Computed values

At the r²SCAN level, Cl(i) in V5C2 in C2/c (remark: with one C atom pushed out of its site) shows a partial atomic volume of a single added Cl atom of 13.3 Å³.